{"formula": "Sr6As3N", "sg": "P21/c", "xc": "HSE06 hybrid DFT", "calculated lowest direct bandgap [eV]": 1.32, "calculated band-gap energy (incl. SOC) [eV]": 1.30}
{"formula": "Ca8AuAs5", "sg": "I-4", "xc": "HSE06 hybrid DFT", "calculated lowest direct bandgap [eV]": 1.67, "calculated band-gap energy (incl. SOC) [eV]": 1.15, "calculated lowest direct energy gap with spin–orbit effects [eV]": 1.39}
{"formula": "NbO(AsO4)", "sg": "P4/n", "xc": "r2SCAN meta-GGA", "calculated lowest direct bandgap [eV]": 3.88}
{"formula": "elpasolite Cs2KCeF6", "xc": "HSE06 hybrid DFT", "calculated lowest direct bandgap [eV]": 3.69}
{"formula": "InCrF6", "sg": "C2/m", "xc": "HSE06 hybrid DFT", "calculated lowest direct bandgap [eV]": 5.28}
{"formula": "Tl2Ce2TiS6", "sg": "C2/m", "xc": "HSE06 hybrid DFT", "calculated lowest direct bandgap [eV]": 1.77}
{"formula": "PbBiFeTiO6", "sg": "Imm2", "xc": "r2SCAN+U", "calculated lowest direct bandgap [eV]": 2.65, "calculated band-gap energy (incl. SOC) [eV]": 1.96}
{"formula": "KTl2GaI4", "sg": "P2/m", "xc": "r2SCAN+rVV10", "calculated lowest direct bandgap [eV]": 2.19, "calculated band-gap energy (incl. SOC) [eV]": 1.94}
{"formula": "Ca3WN4", "sg": "Pnma", "xc": "HSE06 hybrid DFT", "calculated lowest direct bandgap [eV]": 3.49, "calculated band-gap energy (incl. SOC) [eV]": 3.47, "calculated lowest direct energy gap with spin–orbit effects [eV]": 3.49}
{"formula": "TiNb3O6", "sg": "R-3", "xc": "HSE06 hybrid DFT", "calculated lowest direct bandgap [eV]": 1.60, "density [g cm⁻³]": 5.42, "signed distance to the hull of all other phases (positive above) [meV atom⁻¹]": -61}
{"formula": "ZnMnIn4S8", "sg": "Cm", "xc": "r2SCAN+rVV10", "calculated lowest direct bandgap [eV]": 0.90}
{"formula": "Ca3Pb2O7", "sg": "Cmc21", "xc": "r2SCANh", "calculated lowest direct bandgap [eV]": 2.25, "density [g cm⁻³]": 6.39, "signed distance to the hull of all other phases (positive above) [meV atom⁻¹]": 42}